r2SCAN run on monoclinic HfTi₂Mn₉ (C2/m, no. 12) finished: mean net atomic charge of Hf from Bader analysis = 1.43 e, mean net atomic charge of Ti from Bader analysis = 1.22 e, mean net atomic charge of Mn from Bader analysis = -0.43 e
r2SCAN run on rhombohedral Hf₈C₄N (R3̄m, no. 166) finished: mean net atomic charge of Hf from Bader analysis = 1.40 e, mean net atomic charge of C from Bader analysis = -2.30 e, mean net atomic charge of N from Bader analysis = -2.00 e
r2SCAN run on tetragonal La₂AuGa₇ (P4mm, no. 99) finished: mean net atomic charge of La from Bader analysis = 1.52 e, mean net atomic charge of Au from Bader analysis = -1.33 e, mean net atomic charge of Ga from Bader analysis = -0.25 e
r2SCAN run on Ti4Ir2Cu3 (P-3m1) finished: mean net atomic charge of Ti from Bader analysis = 1.39 e, mean net atomic charge of Ir from Bader analysis = -2.10 e, mean net atomic charge of Cu from Bader analysis = -0.45 e
r2SCAN+rVV10 run on orthorhombic NbIrSe₄ (Pmn2₁, no. 31) finished: mean net atomic charge of Ir from Bader analysis = 0.08 e, mean net atomic charge of Nb from Bader analysis = 1.72 e, mean net atomic charge of Se from Bader analysis = -0.45 e
r2SCAN run on tetragonal ordered Mg₂.₅Zn₀.₅In (I4/mmm, no. 139) finished: mean net atomic charge of Mg from Bader analysis = 1.09 e, mean net atomic charge of Zn from Bader analysis = -2.85 e, mean net atomic charge of In from Bader analysis = -1.30 e
r2SCAN+rVV10 run on CeBr2Cl2 (P2/c) finished: mean net atomic charge of Ce from Bader analysis = 2.12 e, mean net atomic charge of Br from Bader analysis = -0.45 e, mean net atomic charge of Cl from Bader analysis = -0.61 e
r2SCAN run on cubic Mg₆Ni₁₆As₇ (Fm3̄m, no. 225) finished: mean net atomic charge of Mg from Bader analysis = 1.59 e, mean net atomic charge of Ni from Bader analysis = -0.33 e, mean net atomic charge of As from Bader analysis = -0.60 e
r2SCAN run on tetragonal Cu₅ZnGa₂ (I4/mmm, no. 139) finished: mean net atomic charge of Cu from Bader analysis = -0.11 e, mean net atomic charge of Zn from Bader analysis = 0.18 e, mean net atomic charge of Ga from Bader analysis = 0.18 e
r2SCAN run on rhombohedral BaCaMg₂Au₄ (R3̄m, no. 166) finished: mean net atomic charge of Ba from Bader analysis = 1.29 e, mean net atomic charge of Ca from Bader analysis = 1.43 e, mean net atomic charge of Mg from Bader analysis = 1.51 e, mean net atomic charge of Au from Bader analysis = -1.44 e
r2SCAN run on tetragonal VCu₄Zn₅ (P4/mmm, no. 123) finished: mean net atomic charge of V from Bader analysis = 0.63 e, mean net atomic charge of Cu from Bader analysis = -0.16 e, mean net atomic charge of Zn from Bader analysis = 0.00 e
r2SCAN run on LaRh2SnGe (P4/nmm) finished: mean net atomic charge of La from Bader analysis = 1.61 e, mean net atomic charge of Rh from Bader analysis = -0.90 e, mean net atomic charge of Sn from Bader analysis = 0.20 e, mean net atomic charge of Ge from Bader analysis = -0.01 e
r2SCAN run on monoclinic FePt₃Ga (C2/c, no. 15) finished: mean net atomic charge of Fe from Bader analysis = 0.93 e, mean net atomic charge of Pt from Bader analysis = -0.60 e, mean net atomic charge of Ga from Bader analysis = 0.86 e
r2SCAN+rVV10 run on orthorhombic RbGaGeSe₃ (Cmcm, no. 63) finished: mean net atomic charge of Rb from Bader analysis = 0.81 e, mean net atomic charge of Ga from Bader analysis = 1.02 e, mean net atomic charge of Ge from Bader analysis = 0.76 e, mean net atomic charge of Se from Bader analysis = -0.86 e
r2SCAN run on monoclinic ordered Hg₀.₅Cd₀.₅O (C2/m, no. 12) finished: mean net atomic charge of Hg from Bader analysis = 0.82 e, mean net atomic charge of Cd from Bader analysis = 1.34 e, mean net atomic charge of O from Bader analysis = -1.08 e
r2SCAN+rVV10 run on monoclinic BaAuScSe₃ (P2₁/m, no. 11) finished: mean net atomic charge of Ba from Bader analysis = 1.44 e, mean net atomic charge of Au from Bader analysis = -0.14 e, mean net atomic charge of Sc from Bader analysis = 1.81 e, mean net atomic charge of Se from Bader analysis = -1.03 e
r2SCAN run on Ca3SnS4 (P4/mmm) finished: mean net atomic charge of Ca from Bader analysis = 1.52 e, mean net atomic charge of Sn from Bader analysis = 1.05 e, mean net atomic charge of S from Bader analysis = -1.41 e
r2SCAN+rVV10 run on triclinic C₁₀H₁₂IN₃O (P1̄, no. 2) finished: mean net atomic charge of C from Bader analysis = 0.30 e, mean net atomic charge of H from Bader analysis = 0.25 e, mean net atomic charge of O from Bader analysis = -1.25 e, mean net atomic charge of N from Bader analysis = -1.36 e, mean net atomic charge of I from Bader analysis = -0.70 e
r2SCAN run on trigonal RbTaTeO₆ (P3̄1c, no. 163) finished: mean net atomic charge of Rb from Bader analysis = 0.91 e, mean net atomic charge of Ta from Bader analysis = 3.01 e, mean net atomic charge of Te from Bader analysis = 3.42 e, mean net atomic charge of O from Bader analysis = -1.22 e
r2SCAN run on cubic RuZn₃ (Pm3̄m, no. 221) finished: mean net atomic charge of Ru from Bader analysis = -0.51 e, mean net atomic charge of Zn from Bader analysis = 0.17 e
r2SCAN run on trigonal K₃AcU₂O₉ (P3̄m1, no. 164) finished: mean net atomic charge of K from Bader analysis = 0.87 e, mean net atomic charge of Ac from Bader analysis = 2.30 e, mean net atomic charge of U from Bader analysis = 2.98 e, mean net atomic charge of O from Bader analysis = -1.21 e
r2SCAN run on perovskite holmium scandate finished: mean net atomic charge of Ho from Bader analysis = 2.17 e, mean net atomic charge of Sc from Bader analysis = 2.08 e, mean net atomic charge of O from Bader analysis = -1.42 e
r2SCAN+rVV10 run on C6H8O4 (P-1) finished: mean net atomic charge of C from Bader analysis = 0.67 e, mean net atomic charge of H from Bader analysis = 0.09 e, mean net atomic charge of O from Bader analysis = -1.19 e
r2SCAN run on orthorhombic zinc hydroxyfluoride (Zn(OH)F) (Pnma, no. 62) finished: mean net atomic charge of Zn from Bader analysis = 1.45 e, mean net atomic charge of O from Bader analysis = -1.28 e, mean net atomic charge of H from Bader analysis = 0.61 e, mean net atomic charge of F from Bader analysis = -0.79 e